DFT results

RuRh4Pt5 [P4/mmm]; r²SCAN; DOS at the Fermi level: 1.50 per eV per atom
Mg4NiBi2 [I4/mcm]; r²SCAN; DOS at the Fermi level: 0.44 per eV per atom
Sc₃SiN₂ [No. 194]; r²SCAN; DOS at the Fermi level: 0.18 per eV per atom
YCr₆S₈ [No. 148]; r²SCAN; DOS at the Fermi level: 0.17 per eV per atom
Y₂IrB₁₀ [No. 55]; r²SCAN; DOS at the Fermi level: 0.15 per eV per atom
Zr₅Ga₂Sn [No. 140]; r²SCAN; DOS at the Fermi level: 0.68 per eV per atom
Zr₄As₃ [No. 220]; r²SCAN; DOS at the Fermi level: 0.62 per eV per atom
Fe₁₃Ge₂ [No. 2]; r²SCAN; DOS at the Fermi level: 0.51 per eV per atom
Hf2Rh3In [P4/mmm]; r²SCAN; DOS at the Fermi level: 0.54 per eV per atom
Sc₅HfPd₄ [No. 123]; r²SCAN; DOS at the Fermi level: 0.71 per eV per atom
SrAg2In6 [P4/mmm]; r²SCAN; DOS at the Fermi level: 0.43 per eV per atom
LaPd₂Zn [No. 62]; r²SCAN; DOS at the Fermi level: 0.52 per eV per atom
CrFeRu₂ [No. 123]; r²SCAN; DOS at the Fermi level: 0.92 per eV per atom
ZrTiTaNb [No. 216]; r²SCAN; DOS at the Fermi level: 1.25 per eV per atom
Ba₂Pd₄InSn [No. 164]; r²SCAN; DOS at the Fermi level: 0.46 per eV per atom
ScNi₄Sn₆ [No. 121]; r²SCAN; DOS at the Fermi level: 0.50 per eV per atom
Y2CuAuSn2 [Pm]; r²SCAN; DOS at the Fermi level: 0.094 per eV per atom
Ba₃SrCu [No. 11]; r²SCAN; DOS at the Fermi level: 0.73 per eV per atom
LaCu2Sb2O4Te2 [I4/mmm]; r²SCAN+rVV10; DOS at the Fermi level: 0.18 per eV per atom
Y₅Sc₄Rh₄ [No. 87]; r²SCAN; DOS at the Fermi level: 0.97 per eV per atom
Li₂₃Sr₆ [No. 225]; r²SCAN; DOS at the Fermi level: 0.62 per eV per atom
CaHfTiIr2 [I-4m2]; r²SCAN; DOS at the Fermi level: 0.74 per eV per atom
Ba2MgAg6Ga [R-3m]; r²SCAN; DOS at the Fermi level: 0.48 per eV per atom
CrNi2Pt8 [C2/m]; r²SCAN; DOS at the Fermi level: 0.87 per eV per atom
HfTi5N6 [C2/m]; r²SCAN; DOS at the Fermi level: 0.41 per eV per atom
Ca₃NiC₄ [No. 12]; r²SCAN; DOS at the Fermi level: 0.38 per eV per atom
MgCoSn [No. 129]; r²SCAN; DOS at the Fermi level: 0.42 per eV per atom
TiV₂Ir [No. 131]; r²SCAN; DOS at the Fermi level: 0.63 per eV per atom
Cu₃HfSe₄ [No. 215]; r²SCAN; DOS at the Fermi level: 0.96 per eV per atom
La2Y3S4 [C2/m]; r²SCAN; DOS at the Fermi level: 0.53 per eV per atom
CuNiCoO4 [C2/m]; r²SCAN+U; DOS at the Fermi level: 0.19 per eV per atom
ErPdCu₄ [No. 216]; r²SCAN; DOS at the Fermi level: 0.62 per eV per atom